W3Mo3Co4Be2C2 (F-43m) by r²SCAN => total spin moment per formula unit 0.03 μB
YCo3Ni2 (Cmmm) by r²SCAN => net moment per formula unit 5.37 μB
Ti4O5 (I4/m) by r²SCAN => net moment per formula unit 0.00 μB
SrO2 (P3121) by r²SCAN => total magnetic moment 0.00 μB per formula unit
AgCuGa2Te2Se2 (C2) by r2SCAN+rVV10 => net moment 0.00 μB/formula unit
ZrTaCo4 (F-43m) by r²SCAN => magnetic moment 4.97 μB per formula unit
FrRuF6 (R-3) by PBEsol+SOC (remark: another spin order may be lower) => total magnetic moment 2.98 μB/formula unit
LaMg2InTe4 (R3m) by r2SCAN+rVV10 => net magnetic moment 0.00 μB per formula unit
Fe2Co2BeB4 (Immm) by r²SCAN => total spin moment 0.00 μB/formula unit
FeCo2Ge3 (Pmma) by r²SCAN => total magnetic moment 0.00 μB/formula unit
IrBH (P4/nmm) by r²SCAN => total magnetic moment 0.00 μB/formula unit
NdCrO4 (neodymium chromate(V)) (I41/amd) by r2SCAN+U (remark: 4f moments left out) => M_tot per f.u. 0.00 μB